Computed values

r²SCAN gives Ge2TeSe in R-3m (remark: has imaginary modes; may be too low, without LO-TO splitting) a maximum phonon wavenumber of 189 cm^-1.

r²SCAN gives Hf₃O in R3̄c a Re εr at 633 nm wavelength of 2.4 and an ε″(633 nm) of 18.

r2SCAN+rVV10 gives Al(OH)₂Br·2H₂O in C2/c a % change in a per 1% change in cell volume of 0.17, a percentage b-axis strain at 1% volumetric strain of 1.05 and a percent expansion of the c axis for 1% volume expansion of 0.15.

r²SCAN gives Sc₂RaSi₃O₁₀ in P2₁/m a distance to the convex hull of 0.0 meV per atom, an E_coh of 6.62 eV/atom, a density of 4.60 g cm⁻³ and a formation energy E_f calculated with spin–orbit coupling (SOC) of -3.372 eV/atom.

r²SCAN gives Ac3PtO6 in P2/m an average atomic basin volume of platinum from Bader analysis of 19.9 Å^3, an average atomic basin volume of actinium from Bader analysis of 21.3 Å^3 and an average atomic basin volume of oxygen from Bader analysis of 14.1 Å^3.

r²SCAN predicts that Li2CdSnS4 in Pmn21 has a Fröhlich polaron constant α of conduction electrons of 0.892, a stabilisation energy of the electron polaron of 35 meV, an e⁻ polaron eff. mass of 0.34 m0, a hole Fröhlich coupling constant of 1.97, a polaron binding energy Ep (holes) of 79 meV and a polaron mass for holes of 2.2 m0.

r²SCAN gives Ir₃RuSc₄ in I4/mmm a K0 of 174 GPa.

r²SCAN gives Ga₂CuBa₂ in C2/m an electric field gradient Vzz at Cu of -1.13 ×10²¹ V/m², an asymmetry parameter of the electric field gradient at Cu of 0.37, a Cu NQCC (absolute value) of 6.02 MHz and a highest ν_NQR(Cu) of 3.08 MHz.

r²SCAN predicts that Ag₃Y₂SbSe₆ in C2/m has a band gap pressure coefficient of -19.1 meV/GPa, a calculated band gap volume deformation potential of 1.15 eV, a calculated direct-gap volume deformation potential aV of 0.22 eV and a hydrostatic bulk modulus of 60.4 GPa.

r2SCAN+D3(BJ) gives WVS₃Se in P3m1 a magnetization M of 0.2 Bohr magnetons per atom.

r²SCAN gives CaMg5 in F-43m an orbital-resolved DOS at EF for Ca 3d (eV⁻¹ per Ca atom) of 0.59.

r²SCAN gives AuAsF₆ in Ia3̄ a formation energy from the elements of -1.8 eV/atom.

r2SCAN+D3(BJ) gives C₁₂H₁₆CdN₂O₈ in C2/m (under an applied pressure of 6 GPa) a direction-averaged hole mass mh (harmonic mean) of 2.359 m0.

r2SCAN with HSE06 band edges predicts that an Al(Zn) center in ordered ZnTe₀.₅S₀.₅ in Cm (position 2a, x/a = 0, y/b = 0, z/c = 0) has a donor level (+/0) above Ev of 2.08 eV and a donor ionization energy (+/0) of 0.02 eV.

r2SCAN+rVV10 predicts that Rb2S in Pnma has a vibrational free energy at 50 K of 16 meV per atom, a vibrational free energy at 100 K of 8 meV per atom, a vibrational free energy at 200 K of -24 meV per atom, a vibrational free energy at 298 K of -68 meV per atom, a vibrational free energy at 600 K of -246 meV per atom and a vibrational free energy at 1000 K of -542 meV per atom.

r2SCAN+rVV10 gives HfMgSe₃ in Cmc2₁ an electric field gradient Vzz at Mg of 0.58 ×10²¹ V/m², an asymmetry parameter of the electric field gradient at Mg of 0.27, a Mg NQCC (absolute value) of 2.78 MHz, a highest ν_NQR(Mg) of 0.823 MHz, an electric field gradient Vzz at Hf of 5.87 ×10²¹ V/m² and an asymmetry parameter of the electric field gradient at Hf of 0.07.

optB88-vdW+U+SOC gives Cu₂UBa₂S₅ in C2/m a magnetization M of 0.2 Bohr magnetons per atom.

r2SCAN+rVV10 gives Y₄SbTe₃ in Pm3̄m an imaginary dielectric function ε2 (interband only) at 0.5 eV of 9.5, an imaginary dielectric function ε2 (interband only) at 0.75 eV of 2.2, an imaginary dielectric function ε2 (interband only) at 1 eV of 1.6, an imaginary dielectric function ε2 (interband only) at 1.25 eV of 1.4, an imaginary dielectric function ε2 (interband only) at 1.5 eV of 1.9 and an imaginary dielectric function ε2 (interband only) at 2 eV of 3.3.

r²SCAN gives AuNiCaSi₂ in I4̄m2 a lowest Γ-point phonon frequency excluding acoustic modes (imaginary reported as negative) of 92.16 cm^-1.

r2SCAN+U gives CuCo3(PO4)4 in Pm a distance to the convex hull of 70 meV per atom and a density of 3.76 g cm⁻³.

vdW-DF2 predicts that a S(Br) center in AuBa₂O₂Br in R3̄m (1/4 substitution) has a total magnetization of the cell of 0.998 μB and a largest local magnetic moment (spin contribution) of 0.132 μB.

r2SCAN+rVV10 gives Bi₂AuAgCa₂ in Pm a DOS(EF) (with SOC) of 0.08 per eV per atom.

HSE predicts that NbLa₂RbO₆ in C2/m has a calculated band-gap energy of 5.3 eV.

r²SCAN gives interfacial silicon impurity on germanium lattice sites, TiGe₂(010) on Ge(001) (sheet concentration of 1.24×10¹⁴ atoms/cm²) (remark: the Fermi level reaches a band edge; an idealized interface; this method failed its lab check) a ΦBn of 0.32 eV and a Schottky barrier height for holes of 0.03 eV.